First-principles data

compound; space group; theory; result
trigonal Ge4Si3C; P3m1, no. 156; r²SCAN; unit cell volume (Z = 1) 151.1 Å³
trigonal Cs2HfF6; P-3m1, no. 164; HSEsol; "unit cell volume 173.0 Å³; number of atoms in the cell 9"
monoclinic C3H5KO4; P21/c, no. 14; r2SCAN+rVV10; "unit cell volume 502.3 Å³; number of atoms in the cell 52"
trigonal CSiO4; P-3m1, no. 164; PBE; "unit cell volume 169.4 Å³; number of atoms in the cell 12; volume per atom 14.12 Å³"
rhombohedral GaP; R-3m, no. 166; PBEsol; unit cell volume (hexagonal axes, Z = 6) 241.9 Å³
hexagonal B6N5P; P-6m2, no. 187; r2SCAN+D3(BJ); unit cell volume (12 atoms) 121.5 Å³
PdPtTe2; P21/m; PET-OMat-S (machine-learned potential); "unit cell volume 190.1 Å³; number of formula units Z 2"
triclinic Cs8Sm7ScGe8Se32; P1, no. 1; HSEsol; unit cell volume (56 atoms) 1716 Å³
monoclinic Zr4Hg; C2/m, no. 12; PBEsol; unit cell volume (Z = 2) 217.9 Å³
CoAl3; Cmcm; BEEF-vdW; unit cell volume (Z = 4) 220.6 Å³
UFeS3; Cmcm; PBEsol; "unit cell volume 316.8 Å³; number of formula units Z 4"
spinel Lu2MnS4; -; r²SCAN; unit cell volume (56 atoms) 1295 Å³
LiNbO3-type ZnGeO3; -; PBEsol; unit cell volume (hexagonal axes, 30 atoms) 287.4 Å³
ZrTiN2; R-3m; LDA; "unit cell volume (hexagonal axes) 124.2 Å³; number of formula units Z 3"
O'3-NaNiO2; C2/m; SevenNet-0 (machine-learned potential); "unit cell volume 81.89 Å³; number of formula units Z 2"
monoclinic MgTi5N6; C2/m, no. 12; PBEsol; unit cell volume (24 atoms) 223.9 Å³
triclinic AuZn16Sn8Si8P31; P1, no. 1; r²SCAN; unit cell volume (Z = 1) 1332 Å³
Hf2Si3N5; I4/mmm; PET-OMat-S (machine-learned potential); "unit cell volume 208.5 Å³; number of formula units Z 2"
Li2BaMgTe3; C2/m; r²SCAN; "unit cell volume 929.3 Å³; number of formula units Z 4"
rock-salt MgSe; Fm-3m, no. 225; PBE; unit cell volume (Z = 4) 166.8 Å³
Sn2SiTe6; P-1; r2SCAN+rVV10; "unit cell volume 1730 Å³; number of atoms in the cell 54; volume per atom 32.04 Å³"
monoclinic ScZrCoSi2; C2/m, no. 12; N12; unit cell volume (Z = 4) 308.1 Å³
rhombohedral NaBiF4; R-3m, no. 166; LDA; "unit cell volume (hexagonal axes) 253.0 Å³; number of formula units Z 3"
monoclinic TaMo3PdHg; P2/m, no. 10; r²SCAN; unit cell volume (Z = 2) 199.1 Å³